F-43m GaAs(110) on Fd-3m Si(110) was studied in r2SCAN+rVV10 with HSE06 band edges, where its valence band offset ΔEv (positive if lower in the substrate) equals 0.17 eV and its conduction band offset ΔEc (positive if lower in the substrate) equals 0.36 eV. Experiment gives the interface of Si with GaAs a valence band offset of 0.05 eV (Si's edge is the higher, (110) face, amorphous Si on GaAs(110), photoemission) and a conduction band offset of 0.19 eV (GaAs's edge is the higher, (110) face, amorphous Si on GaAs(110), photoemission).
SrBi2O4(100) deposited on Li3N(10-10) was studied in r2SCAN+rVV10 with HSE06 band edges, where its valence band offset ΔEv (positive if lower in the substrate) equals -2.12 eV and its conduction band offset ΔEc (positive if lower in the substrate) equals -0.60 eV.
Ar(110) deposited on Y3TaO7(100), fit 3 was studied in r2SCAN+rVV10 with HSE06 band edges, where its valence band offset ΔEv (positive if lower in the substrate) equals -5.53 eV and its conduction band offset ΔEc (positive if lower in the substrate) equals -0.189 eV.
Within r2SCAN+rVV10 with HSE06 band edges, rhombohedral InSe(0001) deposited on CsGeI3(11-20) is found to have a valence band offset ΔEv (positive if lower in the substrate) of -0.400 eV and a conduction band offset ΔEc (positive if lower in the substrate) of -0.344 eV.
BaSe(100) deposited on SiO2(001) [I-42d] was studied in r2SCAN+rVV10 with HSE06 band edges, where its valence band offset ΔEv (positive if lower in the substrate) equals 3.26 eV and its conduction band offset ΔEc (positive if lower in the substrate) equals -1.90 eV.
Ge4As2Te7(0001) deposited on Bi2Te2S(0001) was studied in r2SCAN+rVV10 with HSE06 band edges, where its valence band offset ΔEv (positive if lower in the substrate) equals 0.735 eV.
Within r2SCAN+rVV10 with HSE06 band edges, I41/a CaWO4(001) on P4/nmm WO3(001) is found to have a valence band offset ΔEv (positive if lower in the substrate) of -0.800 eV and a conduction band offset ΔEc (positive if lower in the substrate) of 3.12 eV.
Within r2SCAN+rVV10 with HSE06 band edges, Lu2SiO5(10-1) deposited on SnO2(110) is found to have a valence band offset ΔEv (positive if lower in the substrate) of -0.0640 eV and a conduction band offset ΔEc (positive if lower in the substrate) of 3.60 eV.
Within r2SCAN+rVV10 with HSE06 band edges, SrMg2Bi2(0001) deposited on Rb2Se(111) is found to have a valence band offset ΔEv (positive if lower in the substrate) of 1.91 eV and a conduction band offset ΔEc (positive if lower in the substrate) of -0.15 eV.
Within r2SCAN+rVV10 with HSE06 band edges, monoclinic Al2O3(100) deposited on tetragonal GeO2(100) is found to have a valence band offset ΔEv (positive if lower in the substrate) of 0.60 eV and a conduction band offset ΔEc (positive if lower in the substrate) of 3.49 eV.
KMgH3(110) deposited on ZnGa2O4(110) was studied in r2SCAN+rVV10 with HSE06 band edges, where its valence band offset ΔEv (positive if lower in the substrate) equals 0.69 eV and its conduction band offset ΔEc (positive if lower in the substrate) equals -0.12 eV.
Within r2SCAN+rVV10 with HSE06 band edges, Au2O3(100) deposited on SrNb2O6(011), fit 2 is found to have a valence band offset ΔEv (positive if lower in the substrate) of 0.469 eV and a conduction band offset ΔEc (positive if lower in the substrate) of -1.54 eV.